| Compound | Symmetry | Method | Result |
|---|---|---|---|
| AgCdICl2 | Cm | PET-OMAD-S (machine-learned potential) | cell volume (20 atoms) 573.8 Å³ |
| tetragonal Li2CdGeS4 | I-42m | HSE06 | unit cell volume (16 atoms) 339.0 Å³ |